First-principles data

DFT (PBEsol) run on Ge4S3Se [P4/mmm] finished: cell volume V = 157.4 Å³, number of atoms in the cell = 8
DFT (PBEsol) run on ZrRuCoGa [P42/mmc] finished: cell volume V (Z = 2) = 114.1 Å³
PBEsol+D3(BJ) run on InAl3N4 [Pm] finished: cell volume V (8 atoms) = 91.66 Å³
DFT (PBEsol) run on calcium orthostannate (Ca2SnO4) [I4/mmm] finished: cell volume V (Z = 2) = 191.9 Å³